With PBEsol, we obtain for Na2Ni2GeSi (space group P4mm, No. 99) an average volume per atom of 17.8 Å³/atom.
Calculations on AgCuAl (space group F-43m, No. 216) with revPBE yield a lowest q = 0 optical phonon frequency ν_opt (minus sign if imaginary) of 160.1 cm⁻¹.
With AM05, we obtain for calcium carbodiimide (CaCN2) (space group R-3m, No. 166) a harmonic mean of the directional hole effective masses of 0.841 m₀.
With r²SCAN, we obtain for CuMn3Cr4O12 (space group Imm2, No. 44) (remark: the magnetic order is undecided) a largest site-resolved magnetic moment of 3.31 Bohr magnetons, a magnetization of 1.31 T, a Fermi-level spin polarization magnitude of 100 % and a ferromagnetic stabilization energy relative to the lowest competing magnetic order of 2 meV per magnetic atom.
Calculations on PaSn2O4Cl (space group P4/mmm, No. 123) with HSE06 yield a computed E_g of 2.14 eV.
With PBEsol, we obtain for fluorite-type PtGa2 (space group Fm-3m) (-1% biaxial strain in the (110) plane) a computed E_g of 0.00 eV. In the lab, unstrained PtGa2 (CaF2 type, Fm-3m) shows a band gap of 0 eV (a metal, no gap).
Calculations on IrSeBr (space group Pnma, No. 62) (nonmagnetic calculation) with r²SCAN+D4 yield a crystallographic density D_x of 8.69 g/cm^3.
Calculations on Li2MnFeO4 (space group I-4m2, No. 119) with r²SCAN+U (remark: the magnetic order is undecided) yield a magnetization M of 0.00 μ_B/atom.
Calculations on PdHg2 (space group Fm-3m) (wavelength: 633, thickness: 10) with PBEsol yield a CIELAB chroma C*_ab of 10, a flat-surface solar absorptance of 25 %, a light transmittance τ_v for a 10-nm-thick layer of 41 % and a width of the hyperbolic energy window of 0.00 eV.
With r²SCAN+U, we obtain for LiMnWCl6 (space group P312) a crystallographic density D_x of 3.75 g/cm^3.
Calculations on ScNiInAl4 (space group P4/mmm, No. 123) with r²SCAN yield an incompressibility of 99 GPa.
With PBEsol, we obtain for Y2RuH6 (space group Fm-3m, No. 225) an average volume per atom of 9.7 Å³/atom.